Computed values

| Formula | Symmetry | Theory | Remark | Result |
|---|---|---|---|---|
| double perovskite Y<sub>2</sub>CoMnO<sub>6</sub> | - | DFT-r2SCAN | - | site magnetic moment (max.) 2.59 Bohr magnetons; saturation magnetisation μ_0M_s 0.00 T; lowest energy among non-FM spin configurations, referenced to FM -7 meV per magnetic atom |
| Li<sub>2</sub>CrHO<sub>2</sub> | P-3m1 | DFT-r2SCAN | - | site magnetic moment (max.) 2.37 Bohr magnetons; saturation magnetisation μ_0M_s 0.00 T; lowest energy among non-FM spin configurations, referenced to FM -70.5 meV per magnetic atom |
| KCr(C<sub>2</sub>O<sub>4</sub>)<sub>2</sub>·2H<sub>2</sub>O | C2/m | r²SCAN+U+rVV10 | the magnetic order is undecided | site magnetic moment (max.) 2.43 Bohr magnetons; saturation magnetisation μ_0M_s 0.00 T; lowest energy among non-FM spin configurations, referenced to FM 0.0 meV per magnetic atom |
| GeReF<sub>8</sub> | P4/mmm | DFT-r2SCAN | - | site magnetic moment (max.) 1.30 Bohr magnetons; saturation magnetisation μ_0M_s 0.00 T; lowest energy among non-FM spin configurations, referenced to FM -207 meV per magnetic atom |
| MnFe<sub>3</sub>B | Amm2 | DFT-r2SCAN | - | site magnetic moment (max.) 3.15 Bohr magnetons; saturation magnetisation μ_0M_s 0.00 T; absolute spin polarisation at the Fermi level 0.0 %; lowest energy among non-FM spin configurations, referenced to FM -18 meV per magnetic atom |
| K<sub>2</sub>FeScO<sub>4</sub> | I-4 | r²SCAN+rVV10 | - | site magnetic moment (max.) 3.67 Bohr magnetons; saturation magnetisation μ_0M_s 0.00 T; lowest energy among non-FM spin configurations, referenced to FM -4 meV per magnetic atom |
| RbMn3O6 | C2/m | DFT-r2SCAN | - | site magnetic moment (max.) 3.18 Bohr magnetons; lowest energy among non-FM spin configurations, referenced to FM -14 meV per magnetic atom |
| In<sub>3</sub>Cr<sub>4</sub>F<sub>12</sub> | R-3m | r²SCAN+U | - | site magnetic moment (max.) 3.21 Bohr magnetons; saturation magnetisation μ_0M_s 0.62 T; lowest energy among non-FM spin configurations, referenced to FM 3 meV per magnetic atom |
| MnCrVS<sub>3</sub> | Cc | DFT-r2SCAN | - | site magnetic moment (max.) 4.19 Bohr magnetons; saturation magnetisation μ_0M_s 0.00 T; lowest energy among non-FM spin configurations, referenced to FM -178 meV per magnetic atom |
| SrCuCoF<sub>7</sub> | C2/c | DFT-r2SCAN | - | site magnetic moment (max.) 2.99 Bohr magnetons; saturation magnetisation μ_0M_s 0.00 T; lowest energy among non-FM spin configurations, referenced to FM -45 meV per magnetic atom |
| LiMn3Te4 | R-3m | DFT-r2SCAN | - | site magnetic moment (max.) 4.32 Bohr magnetons; saturation magnetisation μ_0M_s 0.25 T; absolute spin polarisation at the Fermi level 74 %; lowest energy among non-FM spin configurations, referenced to FM -20.8 meV per magnetic atom |
| La2PuCu2 | P4/mbm | DFT-PBE | - | site magnetic moment (max.) 5.45 Bohr magnetons; saturation magnetisation μ_0M_s 0.00 T; absolute spin polarisation at the Fermi level 0.0 %; lowest energy among non-FM spin configurations, referenced to FM -50 meV per magnetic atom |